- AgCa₂GaTe₄ (I-42m, No. 121): r2SCAN+rVV10 volume of the conventional unit cell 586.1 Å³, number of formula units Z 2, volume per atom 36.63 Å³
- VAu4 (I4/mmm): HSE03 volume of the conventional unit cell (10 atoms) 166.4 Å³
- cubic F₆K₂Si: SevenNet-0 (machine-learned potential) unit cell volume (Z = 4) 565.3 Å³
- PS₄Y (I-4, No. 82): PET-OMAD-S (machine-learned potential) unit cell volume 264.8 Å³, number of formula units Z 2
- Ba₂ClSb (R-3m, No. 166): r2SCAN+rVV10 unit cell volume (hexagonal axes, Z = 3) 467.2 Å³
- La5Ge3 (P63/mcm): BEEF-vdW unit-cell volume 492.6 Å³, number of atoms in the cell 16
- GeSnO3 (R3m): r2SCAN meta-GGA (remark: doubtful: two programs disagree under PBEsol) unit cell volume (hexagonal axes) 205.3 Å³, number of atoms in the cell 15
- SrCe(PO4)2 (C2/m): r2SCAN+rVV10 unit cell volume (24 atoms) 337.9 Å³, volume per atom 14.08 Å³
- AuInSn (Cm): PET-OMat-S (machine-learned potential) conventional cell volume 460.6 Å³, number of formula units Z 6, volume per atom 25.59 Å³
- GaTiZr₄ (P4/mmm, No. 123): optB88-vdW volume of the conventional unit cell 124.0 Å³, number of formula units Z 1
- CuRbSi₂ (P4₂/mmc, No. 131): BEEF-vdW unit cell volume (8 atoms) 366.5 Å³
- Ni2Ge (Pnma): DFT (PBE) cell volume 143.7 Å³, number of formula units Z 4
- CoRu (P4/mmm, No. 123): DFT (PBEsol) cell volume (Z = 1) 23.44 Å³
- α-P4S3 (Pnma): vdW-DF3-opt2 cell volume V (56 atoms) 1318 Å³, volume per atom 23.54 Å³
- MoPb₂S₄Se₂ (P-3m1, No. 164): r2SCAN+rVV10 unit cell volume 213.4 Å³, number of formula units Z 1
- MoV₈W (P-1, No. 2): PET-OMat-S (machine-learned potential) cell volume 139.4 Å³, number of atoms in the cell 10
- TiPdP (Pnma): SevenNet-l3i5 (machine-learned potential) volume of the unit cell (Z = 4) 175.5 Å³
- Sr2RhAuC (P4/mmm): r2SCAN meta-GGA conventional cell volume 115.2 Å³, number of atoms in the cell 5
- beta-AgGaO₂: HSE06 hybrid DFT unit cell volume (Z = 4) 221.0 Å³, volume per atom 13.81 Å³
- Re₄S₂Se₃Te₃ (P3m1, No. 156): r2SCAN+rVV10 volume of the unit cell 255.0 Å³, number of formula units Z 1
- LaAu9In2 (R-3m): r2SCAN meta-GGA unit-cell volume (hexagonal axes) 742.7 Å³, number of atoms in the cell 36
- As₇BiS₄₈Sb₂₄ (Cm, No. 8): r2SCAN+D4 unit-cell volume 3923 Å³, number of atoms in the cell 160
- Ga₄S₂SeTe (P3m1, No. 156): PET-OMat-S+D3(BJ) (machine-learned potential) unit-cell volume 388.4 Å³, number of atoms in the cell 16
- L12 Al₃Zr (Pm-3m, No. 221): DFT (PBEsol) unit cell volume (4 atoms) 67.56 Å³
- CuAu-type As₂GaIn: r2SCAN meta-GGA unit cell volume 102.1 Å³, number of atoms in the cell 4, volume per atom 25.54 Å³
- BiBr₂CaClPb₂ (P4/mmm, No. 123): DFT (PBEsol) conventional cell volume 237.5 Å³, number of formula units Z 1
- AsLiMg (F-43m, No. 216): r2SCAN meta-GGA cell volume V (12 atoms) 233.5 Å³
- As₂O₃ (R3m, No. 160): PET-OMat-S+D3(BJ) (machine-learned potential) unit-cell volume (hexagonal axes) 270.7 Å³, number of atoms in the cell 15, volume per atom 18.05 Å³
- Mg3MoP4 (Pmn21): HSE06 hybrid DFT unit cell volume 377.4 Å³, number of atoms in the cell 16
- Cd₉InSb₂ (P-3m1, No. 164): MACE-MPA-0 (machine-learned potential) unit cell volume (Z = 1) 298.3 Å³, volume per atom 24.86 Å³
- Li3Nb4S8 (P-3m1): r2SCAN meta-GGA unit cell volume 251.1 Å³, number of formula units Z 1, volume per atom 16.74 Å³
- SbTi₂ (I4/mmm, No. 139): r2SCAN meta-GGA unit cell volume (12 atoms) 227.0 Å³